CaCuS2 (space group P4/mmm) by r2SCAN => volume 20 Å³/atom
ordered Sc0.25Ga0.5Al0.25N (space group Cmmm) by LDA => volume 9 Å³/atom